Simulation summary

When Fe4Ru8Ga3Ge in R-3m is calculated with r²SCAN, the log moment slope with log volume is 0.70 and the hydrostatic bulk modulus is 238 GPa.